crystal & space group & case & method & tensile surface stress averaged over directions [N/m] \\
\hline
TiTa$_{3}$O$_{6}$ & R$\bar{3}$, rhombohedral & (21$\bar{3}$4) surface, TiTa$_{3}$O$_{6}$-terminated, with TiTa$_{3}$O$_{6}$ beneath & r2SCAN+U & 1.4 \\